{"formula": "amorphous Ge₆Sb₃₀Te₇Se₅₇", "xc": "r²SCAN+rVV10", "remark": "a learned potential made the glass", "density [g/cm³]": 5.034, "Young's modulus [GPa]": 16.605, "mean coordination": 2.527, "mean bond length [Å]": 2.603, "formation energy [eV/atom]": -0.168}
{"formula": "InAgSbSe₄", "sg": "Imma", "xc": "r²SCAN+rVV10", "rms displacement at 298 K (Sb, a) [Å]": 0.127, "rms displacement at 298 K (Sb, b) [Å]": 0.143, "rms displacement at 298 K (Sb, c) [Å]": 0.131, "rms displacement at 298 K (Se, a) [Å]": 0.142, "rms displacement at 298 K (Se, b) [Å]": 0.131, "rms displacement at 298 K (Se, c) [Å]": 0.134}
{"formula": "tetragonal ZnSiAs₂ (100)/chalcopyrite MgGeP₂ (100) junction, coincidence cell 2", "xc": "hybrid DFT (HSE06)", "remark": "not checked against measurements", "valence offset (film less substrate) [eV]": 0.72, "conduction offset (film less substrate) [eV]": 0.33}
{"formula": "Pt₁₅Mn₄Nb", "sg": "P4/mmm", "xc": "DFT (r2SCAN)", "mean Bader charge (Nb) [e]": 1.75, "mean Bader charge (Mn) [e]": 1.12, "mean Bader charge (Pt) [e]": -0.41}
{"formula": "foordite tin niobate", "xc": "DFT (r2SCAN)", "lattice thermal conductivity along a at 300 K by the Boltzmann equation in r2SCAN [W/(m K)]": 2.16, "lattice thermal conductivity along b at 300 K by the Boltzmann equation in r2SCAN [W/(m K)]": 2.34, "lattice thermal conductivity along c at 300 K by the Boltzmann equation in r2SCAN [W/(m K)]": 2.86, "free path beyond which half of the heat is carried at 300 K by the Boltzmann equation in r2SCAN [nm]": 12.1, "mean lattice thermal conductivity with one isotope of each element at 300 K by the Boltzmann equation in r2SCAN [W/(m K)]": 2.46, "share of the heat-carrying phonons' scattering that is by four-phonon collisions at 300 K by the Boltzmann equation in r2SCAN [%]": 16.3}
{"formula": "InMg₂Ba₃", "sg": "Cmmm", "xc": "DFT (r2SCAN)", "unscreened plasma energy of free electrons [eV]": 3.24, "least unscreened plasma energy over polarisations [eV]": 2.94, "lowest plasmon [eV]": 8.62, "plasmonic quality −ε1/ε2 at 633 nm": 0.48, "sunlight absorbed by an opaque piece [%]": 41, "daylight through a 10 nm film [%]": 39}
{"formula": "ZnCd₂BeTe₄", "sg": "R3m", "xc": "BEEF-vdW", "hole mass (harmonic mean over directions) [m_e]": 0.219}
{"formula": "Mg14ZnVO16", "sg": "P4/mmm", "xc": "r²SCAN+U shifted to the HSE06 gap", "onset of direct absorption at 1 per μm [eV]": 5.12, "calculated onset above band gap [eV]": 2.23, "onset of direct absorption at 10 per μm [eV]": 5.19, "direct absorption at 589 nm [per μm]": 0.00, "efficiency of an ideal solar cell 0.5 μm thick by direct absorption [%]": 0.2}